Simulation summary

When a substitutional Br impurity at the Te site in BiGeTe3 (#162) (in the growth limit that most favours this defect) is calculated with r2SCAN+rVV10 with HSE06 band edges, the formation energy ΔE_f with the Fermi level at the center of the bandgap is 0.70 eV.
When BaWF6 (#225) (ε_[001] = -1%, uniaxial) is calculated with optB88-vdW (remark: doubtful: the average over energy may be far from the value at the Fermi level itself, and can even change the other way), the density of states within about 0.2 eV of the Fermi energy is 1.937 states/eV per atom.
We ran r2SCAN meta-GGA on Li2BaP2O7 (#15) and found that its compression modulus is 62 GPa.
When V2Ru3Ge (#65) is calculated with r2SCAN meta-GGA, the stiffness coefficient c44 is 129 GPa, the stiffness coefficient c55 is 135 GPa and the stiffness coefficient c66 is 112 GPa.
When KNiAl2(PO4)3·2H2O (#15) is calculated with r2SCAN+U, the formation energy per atom is -2.33 eV/atom.
We ran r2SCAN meta-GGA on a substitutional Si impurity at the Ga site (9-fold site) in Gd4PdGa12 (#229) (substituted fraction x = 1/24) and found that its density of states within about 0.4 eV of the Fermi energy is 0.277 states/eV per atom and its highest spin moment of any atom is 6.806 μB.
When SrCuSn4 (#11) is calculated with r2SCAN meta-GGA, the average QTAIM charge of Sr is 1.36 e, the average QTAIM charge of Cu is -0.32 e and the average QTAIM charge of Sn is -0.26 e.
When Sc2RuGa3 (#166) is calculated with r2SCAN meta-GGA, the formation energy per atom is -0.66 eV/atom.